Be2GaF7 (beryllium gallium fluoride) [R-3, No. 148], temperature: 300, grain: 20 | Boltzmann equation in r2SCAN | directionally averaged lattice thermal conductivity κ_L at room temperature from the r2SCAN phonon BTE 4.29 W m⁻¹ K⁻¹ | κ_lat along the lowest-conductivity axis (T = 300 K, BTE, r²SCAN) 4.11 W m⁻¹ K⁻¹ | κ_L,max/κ_L,min at room temperature (r2SCAN, BTE) 1.07 | average phonon linewidth-to-frequency ratio at room temperature from the Boltzmann transport equation with r2SCAN 2.78 % | wave-like tunneling fraction of the lattice thermal conductivity at room temperature from the Boltzmann transport equation with r2SCAN 8.20 % | r²SCAN κ_l,avg at room temperature and grain size d = 20 nm 2.6 W m⁻¹ K⁻¹
Cu2ZnSiSe2S2 [P1, No. 1], temperature: 300 | Boltzmann equation in r2SCAN | directionally averaged lattice thermal conductivity κ_L at room temperature from the r2SCAN phonon BTE 5.02 W m⁻¹ K⁻¹ | κ_lat along the lowest-conductivity axis (T = 300 K, BTE, r²SCAN) 4.87 W m⁻¹ K⁻¹ | κ_L,max/κ_L,min at room temperature (r2SCAN, BTE) 1.06 | average phonon linewidth-to-frequency ratio at room temperature from the Boltzmann transport equation with r2SCAN 2.57 % | wave-like tunneling fraction of the lattice thermal conductivity at room temperature from the Boltzmann transport equation with r2SCAN 1.97 %
PbSnGe2Te4 [R3m, No. 160], temperature: 300 | Boltzmann equation in r2SCAN+rVV10 | directionally averaged lattice thermal conductivity κ_L at room temperature from the r2SCAN phonon BTE 1.03 W m⁻¹ K⁻¹ | κ_lat along the lowest-conductivity axis (T = 300 K, BTE, r²SCAN) 0.77 W m⁻¹ K⁻¹ | κ_L,max/κ_L,min at room temperature (r2SCAN, BTE) 1.50 | average phonon linewidth-to-frequency ratio at room temperature from the Boltzmann transport equation with r2SCAN 3.87 % | wave-like tunneling fraction of the lattice thermal conductivity at room temperature from the Boltzmann transport equation with r2SCAN 22.31 %
Ag3TaTe4 (silver tantalum telluride) [P-43m, No. 215], temperature: 300 | Boltzmann equation in r2SCAN+rVV10 | directionally averaged lattice thermal conductivity κ_L at room temperature from the r2SCAN phonon BTE 2.24 W m⁻¹ K⁻¹ | κ_lat along the lowest-conductivity axis (T = 300 K, BTE, r²SCAN) 2.24 W m⁻¹ K⁻¹ | κ_L,max/κ_L,min at room temperature (r2SCAN, BTE) 1.00 | average phonon linewidth-to-frequency ratio at room temperature from the Boltzmann transport equation with r2SCAN 2.18 % | wave-like tunneling fraction of the lattice thermal conductivity at room temperature from the Boltzmann transport equation with r2SCAN 2.30 %